DFT results

Q: What does DFT (r2SCAN) give for Sb₂OSe₂ (Cmc2₁, orthorhombic)?
A: The cell volume V is 478.6 Å³ and the number of atoms in the cell is 20.

Task: estimate the AM05 result for α-WO₃ (P4/nmm, tetragonal).
Answer: cell volume V 111.8 Å³ and number of atoms in the cell 8

Q: What does DFT (r2SCAN) give for Cu3Si (P63/mmc)?
A: The cell volume V is 92.88 Å³ and the number of atoms in the cell is 8.

Q: What does DFT (r2SCAN) give for Fe2P-type CoNiP?
A: The cell volume V (Z = 3) is 94.77 Å³.

Task: estimate the PBE+D3 result for Al₄P₂AsSb (P4̄2m, tetragonal).
Answer: cell volume V 188.9 Å³ and number of atoms in the cell 8

Q: What does SevenNet-0 (machine-learned potential) give for Au2BrCl (I41md)?
A: The cell volume V is 482.4 Å³, the number of formula units Z is 4 and the volume per atom is 30.15 Å³.

Q: What does mBEEF give for inverse Heusler Mn₂FeGa (F4̄3m, cubic) (remark: doubtful)?
A: The cell volume V (Z = 4) is 198.5 Å³.

Q: What does hybrid DFT (HSE06) give for SrGeTeO₆ (P312, trigonal)?
A: The cell volume V is 121.3 Å³, the number of atoms in the cell is 9 and the volume per atom is 13.48 Å³.

Q: What does DFT-PBEsol give for TaNiGa (F4̄3m, cubic)?
A: The cell volume V is 183.0 Å³ and the number of formula units Z is 4.

Task: estimate the PBE+D3(BJ) result for Re₂SSe₃ (P3m1, trigonal).
Answer: cell volume V 110.6 Å³, number of formula units Z 1 and volume per atom 18.43 Å³

Q: What does DFT (r2SCAN) give for Ti₂ReCoNiGa (P3m1, trigonal)?
A: The cell volume V is 80.34 Å³, the number of formula units Z is 1 and the volume per atom is 13.39 Å³.

Q: What does DFT-PBEsol give for Au5Ge (P-1)?
A: The cell volume V is 103.0 Å³ and the number of formula units Z is 1.